Computed values

r2SCAN+rVV10 gives rhombohedral Zr$_{4}$LaSe$_{8}$ (space group R$\bar{3}$m, rhombohedral) an energy above the convex hull of 33 meV per atom, an E$_{coh}$ of 5.55 eV/atom, a D(E$_{F}$) of 0.35 per eV per atom, a γ$_{band}$ of 10.7 mJ/(mol K²) and a density of 5.44 g/cm^3.